Calculated properties

DFT (r2SCAN) predicts that Mg3MoO6 (R-3) (partner: Ag(001)) has a r2SCAN work of adhesion to Ag(001) of 0.50 J/m^2, an adhesion-to-cohesion ratio for contact with silver (001) at the r²SCAN level of 0.25 and an interfacial energy with Ag(001) (r2SCAN) of 1.59 J/m^2.
DFT (r2SCAN) predicts that Ba3Sn2O7 (I4/mmm) (partner: Ag(001), face: (0 0 1)) has a r2SCAN work of adhesion to Ag(001) of 0.33 J/m^2, an adhesion-to-cohesion ratio for contact with silver (001) at the r²SCAN level of 0.17 and an interfacial energy with Ag(001) (r2SCAN) of 1.20 J/m^2.